Q: What does HSE06 give for Hf2MoSi2 [P4/mbm, No. 127] (remark: doubtful: it includes the strain energy of another functional's geometry)?
A: The formation energy is -0.86 eV/atom.

Task: estimate the PBEsol result for MgZr3 [Pmmn, No. 59].
Answer: lowest zone-centre optic mode frequency (negative when imaginary) 67.15 1/cm, electron-phonon coupling constant λ 0.431 and mean free path of electrons at 300 K 2.663 nm